First-principles data

Task: estimate the r2SCAN+SOC result for NiGe (space group Pmmn).
Answer: cell volume (4 atoms) 51.77 Å³

Task: estimate the r2SCAN result for LuPtPb (space group F$\bar{4}$3m).
Answer: cell volume (Z = 4) 290.3 Å³

Q: What does r2SCAN give for Cs2Li2Cd2Se3S (space group C2)?
A: The cell volume (20 atoms) is 561.9 Å³.

Q: What does HSE06 give for scheelite LuNbO$_4$ (space group I4$_1$/a)?
A: The cell volume (Z = 4) is 286.4 Å³.